DFT results

[r²SCAN+rVV10] RbKSnSe2S (P-1, no. 2): energy above hull = 1 meV/atom, cohesive energy = 3.36 eV/atom, density = 3.61 g/cm³, formation energy with spin-orbit coupling = -1.075 eV/atom
[r2SCAN meta-GGA] Ca2SnS3 (P-3m1, no. 164): electron density of states mass = 0.54 m_e, effective density of conduction states at 300 K = 1e+19 per cm³, distance to the next conduction band = 0.37 eV, hole mass = 0.56 m_e, hole density of states mass = 0.55 m_e, effective density of valence states at 300 K = 1e+19 per cm³